r2SCAN run on MnFe7B4 in Amm2, No. 38 finished: volume of the conventional unit cell = 222.0 Å³, number of formula units Z = 2
PBEsol run on CoMnS3 in P21/m finished: conventional cell volume = 143.7 Å³, number of formula units Z = 2
r2SCAN run on zinc-blende ZnO finished: volume of the unit cell = 94.72 Å³, number of atoms in the cell = 8
r2SCAN run on Rb2Sr2Ir2O9 in P-6m2 finished: unit cell volume (Z = 1) = 240.5 Å³
r2SCAN run on CaAl2ThO6 in R32 finished: volume of the unit cell (hexagonal axes, 30 atoms) = 313.2 Å³
r2SCAN run on Mg6HfO8 in Fm-3m, No. 225 finished: volume of the conventional unit cell = 627.9 Å³, number of formula units Z = 4
PBEsol run on BaAu2H2 in R3m, No. 160 finished: unit cell volume (hexagonal axes) = 291.4 Å³, number of formula units Z = 3
r2SCAN+rVV10 run on RuBr2Cl6 in P-1, No. 2 finished: unit cell volume = 247.2 Å³, number of formula units Z = 1
r2SCAN run on CaGaSn in P6_3/mmc, No. 194 finished: volume of the unit cell = 306.8 Å³, number of atoms in the cell = 12, volume per atom = 25.57 Å³
GFN1-xTB (tight binding) run on Ga2Al2P3Sb in R3m, No. 160 finished: conventional cell volume (hexagonal axes) = 551.5 Å³, number of formula units Z = 3
HSE06 run on Y(SeO3)F in P2_1/c, No. 14 finished: conventional cell volume = 327.6 Å³, number of formula units Z = 4
EAM (force field) run on L11 PtCu in R-3m finished: cell volume V (hexagonal axes) = 76.86 Å³, number of formula units Z = 3
MACE-MPA-0 (machine-learned potential) run on LuCuO2 in R-3m, No. 166 finished: unit cell volume (hexagonal axes, 12 atoms) = 176.1 Å³
r2SCAN run on Nb2CS MAX phase in P6_3/mmc, No. 194 finished: cell volume (Z = 2) = 110.6 Å³
r2SCAN run on Sc11Se12 in Cmmm, No. 65 finished: unit cell volume (46 atoms) = 968.8 Å³
r2SCAN run on HfTiAl in P6_3/mmc, No. 194 finished: cell volume (Z = 2) = 108.6 Å³
PBEsol run on Y2In2GaN5 in R-3m, No. 166 finished: cell volume V (hexagonal axes, Z = 3) = 377.8 Å³, volume per atom = 12.59 Å³
r2SCAN+rVV10 run on Ca2Pd3Cu in R-3m, No. 166 finished: volume of the unit cell (hexagonal axes) = 322.9 Å³, number of atoms in the cell = 18
r2SCANh run on Ni3AlO6 in P-3m1 finished: unit cell volume (Z = 4) = 388.8 Å³, volume per atom = 9.720 Å³
LDA run on antifluorite K2PtCl6 finished: unit cell volume = 829.2 Å³, number of formula units Z = 4
optPBE-vdW run on NbF4 in I4/mmm, No. 139 finished: volume of the unit cell = 137.0 Å³, number of atoms in the cell = 10, volume per atom = 13.70 Å³
r2SCAN run on Cu2HgGeSe2S2 in Fmm2 finished: volume of the conventional unit cell (32 atoms) = 688.3 Å³, volume per atom = 21.51 Å³
r2SCAN run on CoAu2In2 in P3m1, No. 156 finished: unit cell volume = 96.17 Å³, number of formula units Z = 1
r2SCAN+rVV10 run on Li7AsTe2 in P6_3/mmc, No. 194 finished: cell volume = 398.2 Å³, number of atoms in the cell = 20
PET-MAD-S 1.6 (machine-learned potential) run on RbRhTe2 in P-3m1, No. 164 finished: volume of the conventional unit cell = 117.8 Å³, number of atoms in the cell = 4, volume per atom = 29.45 Å³
r2SCAN+rVV10 run on AlB2-type MgB2 finished: unit-cell volume = 28.56 Å³, number of formula units Z = 1
r2SCAN run on PdIrO4 in P2/m, No. 10 finished: volume of the unit cell (6 atoms) = 64.14 Å³, volume per atom = 10.69 Å³
r2SCAN run on La3Co2Sn4Sb3 in Cmmm, No. 65 finished: cell volume (Z = 2) = 597.4 Å³
r2SCAN run on Cs2LiLuF6 in Fm-3m, No. 225 finished: volume of the unit cell = 670.4 Å³, number of formula units Z = 4
r2SCAN+rVV10 run on In4S3 in Pnnm finished: cell volume = 709.2 Å³, number of formula units Z = 4, volume per atom = 25.33 Å³
MACE-MPA-0 (machine-learned potential) run on PbCaZr2O6 in P4/mmm finished: volume of the unit cell = 146.4 Å³, number of atoms in the cell = 10, volume per atom = 14.64 Å³
r2SCAN run on ScV2Ge in I4_1/amd, No. 141 finished: unit cell volume (32 atoms) = 521.9 Å³, volume per atom = 16.31 Å³